At the r2SCAN+rVV10 level, C$_{10}$H$_{16}$Cl$_4$Se [C2/c] shows a cell volume V of 1285 Å³ and a number of formula units Z of 4.